{"formula": "defect chalcopyrite CdGa2Te4", "sg": "I-4", "case": "bands: r2scan, direction: fastest, kelvin: 300, field: 20, length: 50", "xc": "Monte Carlo on r2SCAN's valleys", "electron v_d,max [10⁷ cm/s]": 0.44, "field E at which electron v_d reaches 90% of v_max [kV/cm]": 40, "electron velocity roll-off from the peak field E_p to 2E_p [%]": 11, "electron drift velocity at 20 kV/cm [10⁷ cm/s]": 0.288, "average electron energy at 20 kV/cm [eV]": 0.070, "average electron transit velocity for the first 50 nm traveled in a 20 kV/cm field [10⁷ cm/s]": 0.27}